{"compound": "trigonal InGaSeS", "space_group": "No. 156", "method": "HSE", "theoretical Eg^dir [eV]": 1.40, "theoretical SOC-corrected band gap [eV]": 1.37}
{"compound": "monoclinic C8H28F10N4O2Ti2", "space_group": "No. 14", "system": "at 2.5 GPa", "method": "PBEsol+SOC", "remark": "not the ground state; doubtful", "largest atomic spin magnetic moment [μ_B]": 0.000}
{"compound": "orthorhombic BiMnS2Cl", "space_group": "No. 62", "method": "r²SCAN", "largest local moment [μ_B]": 4.34, "net magnetization [T]": 0.00, "lowest energy among non-FM spin configurations, referenced to FM [meV per magnetic atom]": -27}
{"compound": "triclinic Bi14PdBr16", "space_group": "No. 2", "method": "r²SCAN+rVV10", "effective hole mass along a direction tilted 15° from the c axis [m0]": 0.95, "hole effective mass at 18° from [011] [m0]": 1.6, "hole mass 5° off the bc-plane normal [m0]": 14}
{"compound": "orthorhombic As4S3 (tetraarsenic trisulfide)", "space_group": "No. 62", "system": "(100) surface plane", "method": "r²SCAN+rVV10", "γ_surf [J/m²]": 0.18}
{"compound": "monoclinic Ag2Ti4O9", "space_group": "No. 12", "system": "Ti self-interstitial", "method": "r²SCAN with HSE06 band edges", "remark": "further charges may be stable", "FWHM at room temperature of the luminescence from electron capture by a centre of charge +3 [eV]": 0.44}
{"compound": "orthorhombic Cs2Mg3GeAs4", "space_group": "No. 21", "method": "r²SCAN+rVV10 shifted to the HSE06 gap", "refractive index in the long-wavelength limit": 2.70, "optical permittivity ε_opt": 7.28, "real part of the complex refractive index at 589 nm": 2.96, "birefringence in the long-wavelength limit": 0.144, "optical anisotropy Δn (589 nm)": 0.306, "absorption threshold for vertical transitions at α = 1 μm⁻¹ [eV]": 1.54}
{"compound": "cubic barium zirconate", "space_group": "No. 221", "system": "Dy-on-Ba substitution", "method": "HSE", "remark": "further charges may be stable; 4f levels left out", "charge-state transition level (0/+1) referenced to the VBM [eV]": 4.69, "charge-state transition level (0/+1) under the CBM [eV]": 0.00}
{"compound": "orthorhombic Y6Ru5Rh", "space_group": "No. 65", "method": "r²SCAN", "closest Y–Ru contact distance [Å]": 2.93, "closest Y–Rh contact distance [Å]": 2.95}
{"compound": "monoclinic Na2MnP5O15", "space_group": "No. 11", "method": "r²SCAN+U", "E_hull [meV atom⁻¹]": 0.0, "crystal density [g/cc]": 2.74}
{"compound": "Ca2Pd2Zn", "space_group": "C2/m", "method": "LDA", "theoretical E_gap [eV]": 0.00}
{"compound": "monoclinic La(SeO3)F", "space_group": "No. 11", "system": "electrons in the conduction band", "method": "r²SCAN + SOC", "Seebeck coefficient S at room temperature and doping concentration 1e+18 cm⁻³ [uV/K]": -665, "Seebeck coefficient S at room temperature and doping concentration 1e+19 cm⁻³ [uV/K]": -468, "Seebeck coefficient S at room temperature and doping concentration 1e+20 cm⁻³ [uV/K]": -276, "Seebeck coefficient S at room temperature and doping concentration 1e+21 cm⁻³ [uV/K]": -116}